Simulation summary

Crystal & Space group & Method & Remark & Result \\
\hline
Al1 Y1 Zn2 & P6_3/mmc, hexagonal & BLYP & - & unit-cell volume 161.9 Å³; number of formula units Z 2 \\
Bi1 O6 Sr2 Ta1 & P4/mmm, tetragonal & DFT-r2SCAN & - & conventional cell volume (Z = 1) 152.9 Å³ \\
Ga1 Lu1 Se2 & R-3m, rhombohedral & r2SCAN+rVV10 & - & unit cell volume (hexagonal axes) 299.8 Å³; number of atoms in the cell 12 \\
Ti3Nb3Rh4Cu4Al2 & Fmm2 & DFT-PBEsol & - & cell volume 923.9 Å³; number of atoms in the cell 64 \\
AlB2-type chromium diboride & - & DFT-PBE & - & cell volume V 23.00 Å³; number of atoms in the cell 3 \\
Ca1 O6 Sn2 Sr1 & Fm-3m, cubic & rigid-ion Morse (force field) & - & unit-cell volume 528.3 Å³; number of formula units Z 4 \\
Ag1 Al2 Li1 Se4 & I-4, tetragonal & DFT-r2SCAN & - & unit-cell volume 382.4 Å³; number of formula units Z 2; volume per atom 23.90 Å³ \\
As1 C2 Mg1 Nb4 & P-6m2, hexagonal & BEEF-vdW & - & unit cell volume (Z = 1) 122.7 Å³ \\
As1 Pd1 S1 & P2_13, cubic & DFT-r2SCAN & - & cell volume 215.0 Å³; number of formula units Z 4 \\
Y4Ni3Pt & Pmm2 & DFT-r2SCAN & - & conventional cell volume (Z = 1) 165.3 Å³; volume per atom 20.66 Å³ \\
Al2 Fe1 Nb1 & Pbam, orthorhombic & DFT-r2SCAN & - & unit cell volume 711.8 Å³; number of formula units Z 12 \\
Ge1 Pb2 & P3m1, trigonal & DFT-r2SCAN & - & conventional cell volume (12 atoms) 421.9 Å³ \\
CsCl-type ScAg & - & DFT-PBE & - & cell volume V 40.64 Å³; number of formula units Z 1 \\
Ag1 Al2 Au2 Ca1 & P-3m1, trigonal & SevenNet-0 (machine-learned potential) & - & cell volume 120.4 Å³; number of formula units Z 1 \\
Li2Sc2Au2InAl & P-4m2 & DFT-r2SCAN & - & unit cell volume 137.5 Å³; number of formula units Z 1; volume per atom 17.19 Å³ \\
orthorhombic zinc tin nitride & Pna2_1, orthorhombic & DFT-PBE & - & cell volume (Z = 4) 222.5 Å³; volume per atom 13.90 Å³ \\
CsCl-type HfCo & - & DFT-PBEsol & not the ground state & unit cell volume (2 atoms) 29.94 Å³; volume per atom 14.97 Å³ \\
Br6 Mg1 Pd1 & R-3, rhombohedral & r2SCAN+rVV10 & - & volume of the conventional unit cell (hexagonal axes, Z = 3) 617.8 Å³; volume per atom 25.74 Å³ \\
Cu1 Hg1 Na1 Te2 & P-4m2, tetragonal & PET-OMat-S (machine-learned potential) & - & volume of the unit cell (Z = 1) 147.4 Å³; volume per atom 29.47 Å³ \\
Zr3CdC2Te & P3m1 & DFT-r2SCAN & - & cell volume (7 atoms) 128.0 Å³ \\
ReNb2S2Se4 & P3m1 & DFT (LDA) & doubtful & unit cell volume 169.6 Å³; number of formula units Z 1; volume per atom 18.85 Å³ \\
Cu3 S1 Se2 & P3m1, trigonal & SevenNet-l3i5 (machine-learned potential) & - & conventional cell volume (Z = 2) 227.6 Å³ \\
rosiaite-type strontium metaantimonate & - & DFT-r2SCAN & - & cell volume (9 atoms) 131.0 Å³ \\
Ag2 Cd1 Se4 & I4_1/a, tetragonal & optB88-vdW & - & conventional cell volume (Z = 4) 668.3 Å³; volume per atom 23.87 Å³ \\